First-principles data

## Ag3PS4 (space group I-42m)
BEEF-vdW results
remark: without LO-TO splitting
ω_max(Γ): 464 cm^-1

## Sc2TiPt3 intermetallic (space group P4/mmm)
r2SCAN meta-GGA results
bulk elastic modulus: 156 GPa